According to r2SCAN with HSE06 band edges, N replacing Si in ordered CaMgGe₀.₅Si₀.₅ (space group P4mm) (in the growth that favours it most) has an energy of formation for net charge +1 with the electron chemical potential at the VBM of 1.54 eV and an energy of formation for net charge 0 with the electron chemical potential at the VBM of 1.90 eV. At the r2SCAN with HSE06 band edges level, N replacing O in cubic perovskite barium metastannate (in the growth that favours it most) shows an energy of formation for net charge +1 with the electron chemical potential at the VBM of 1.58 eV, an energy of formation for net charge 0 with the electron chemical potential at the VBM of 2.91 eV and an energy of formation for net charge -1 with the electron chemical potential at the VBM of 5.22 eV.